| Formula | Space group | System | Theory | Result |
|---|---|---|---|---|
| ordered Mg0.4Zn0.6O | Imm2, No. 44 | - | DFT-PBEsol | average volume per atom 12 Å3/atom |
| Zr4N5 | - | (100) film, about 11 Å thick, with C for the outermost N | SOGGA | WF 3.1 eV |